{"compound": "SrPd4Si2", "space_group": "Cmmm", "method": "r²SCAN", "magnetic moment [μB/atom]": 0.0}
{"compound": "Ta2V4C3S3", "space_group": "C2/c", "method": "r²SCAN", "magnetic moment [μB/atom]": 0.0}
{"compound": "Na2MnO2", "space_group": "P-3m1", "method": "PBEsol", "magnetic moment [μB/atom]": 0.8}
{"compound": "Tl2Ni3F8", "space_group": "C2/m", "method": "r2SCAN+U", "magnetic moment [μB/atom]": 0.5}
{"compound": "Mn3O4", "space_group": "I41/amd", "method": "r2SCAN+U", "magnetic moment [μB/atom]": 0.0, "experiment": "saturation moment per atom 0.264 μB (body-centred tetragonal, 0 K)"}
{"compound": "Mg3Os2P2", "space_group": "Cmcm", "method": "r²SCAN", "magnetic moment [μB/atom]": 0.0}
{"compound": "MgMn3Rh3P4", "space_group": "P-6m2", "method": "r²SCAN", "magnetic moment [μB/atom]": 0.0}
{"compound": "CsRb4P4", "space_group": "C2/m", "method": "r2SCAN+rVV10", "magnetic moment [μB/atom]": 0.0}